Ba-Ca-Pd compound BaCa$_3$Pd (space group I4mm, #107) by DFT-r2SCAN => crystallographic density D$_x$ 3.029 g/cm3, average nearest-neighbour interatomic distance 2.900 Å, cell length a 5.802 Å, cell length c 11.86 Å, d$_{avg}$ (Ca site to first-shell neighbours) 2.884 Å
yttrium chromium boride YCrB$_4$ (space group Pbam, #55) by DFT-r2SCAN => DOS at E$_F$ 0.039 per eV per atom
Ba$_2$GeO$_4$ (space group P2$_1$/c, #14), Ba vacancy defect, Wyckoff position 4e at (0.32, 0.66, 0.58) by DFT-HSE06 => E$_c$ − ε(+2/0) 5.25 eV, ε(0/-2) − E$_v$ 1.30 eV, E$_c$ − ε(0/-2) 4.52 eV
cesium iron gallium fluoride CsFeGaF$_6$ (space group C2, #5) by r²SCAN+U => conduction-band effective mass along b 0.54 m_e, electron effective mass along [100] 0.55 m_e, electron effective mass along the c axis 0.63 m_e
lanthanum molybdenum boride LaMo$_2$B$_6$ (space group Immm, #71) by DFT-r2SCAN => reflectivity (450 nm) 44 %, reflectivity (550 nm) 50 %, reflectivity (633 nm) 54 %, reflectivity (650 nm) 56 %
PrOBr (space group P4/nmm, #129), Br vacancy defect by r²SCAN+rVV10 with HSE06 band edges => number of unpaired electrons in the +1 charge state 0.00, number of unpaired electrons in the 0 charge state 1, number of unpaired electrons in the -1 charge state 0.00
Ru2B3 (space group P63/mmc), (10-11) surface, ending in B over B and RuB by DFT-r2SCAN => outward shift δz of outer B atoms with respect to mid-slab -0.28 Å
rubidium gold iodide RbAuI$_3$ (space group C2/m, #12) by r²SCAN with spin–orbit coupling (remark: The undoped crystal's own electrons and holes change the coefficient by 10 μV/K or more up to 10¹⁹ per cm³ at 600 K and up to 10²⁰ at 900 K, and the second set's often at heavier doping and lower temperature too. Those values, of which some even have their sign reversed, hang on the gap, and on giving electrons and holes the same relaxation time. r2SCAN usually makes a gap too narrow. HSE06 gives these bands a gap of 0.79 eV) => Seebeck coefficient at zero doping and 300 K with 1/τ(E) ∝ DOS(E) -417 μV/K, Seebeck coefficient at zero doping and 600 K with 1/τ(E) ∝ DOS(E) -385 μV/K, Seebeck coefficient at zero doping and 900 K with 1/τ(E) ∝ DOS(E) -298 μV/K
RbAmPo$_2$ (space group R$\bar{3}$m, #166) by r²SCAN+rVV10 => N(E$_F$) with SOC 0.87 per eV per atom
MgSnTeO$_6$ (space group P$\bar{3}$1c, #163), 600 K by DFT-r2SCAN => phonon frequency below which 50% of the heat is carried 91 cm-1, phonon frequency below which 90% of the heat is carried 211 cm-1
lead telluride Pb$_2$Te$_3$ (space group C2/c, #15), p-type conduction by r²SCAN with spin–orbit coupling (remark: The undoped crystal's own electrons and holes change the coefficient by 10 μV/K or more up to 10¹⁸ per cm³ at 300 K, up to 10¹⁹ at 600 K and up to 10²⁰ at 900 K, and the second set's often at heavier doping and lower temperature too. Those values hang on the gap, and on giving electrons and holes the same relaxation time. r2SCAN usually makes a gap too narrow. HSE06 gives these bands a gap of 0.42 eV) => largest ratio of power factor to scattering time at 300 K 16 ×10¹⁰ W/(m K² s), largest ratio of power factor to scattering time at 600 K 37 ×10¹⁰ W/(m K² s), largest ratio of power factor to scattering time at 900 K 52 ×10¹⁰ W/(m K² s)
magnesium cobalt chloride Mg$_3$CoCl$_8$ (space group R$\bar{3}$m, #166), 600 K by r²SCAN+U+rVV10 => phonon frequency below which 50% of the heat is carried 57 cm-1, phonon frequency below which 90% of the heat is carried 143 cm-1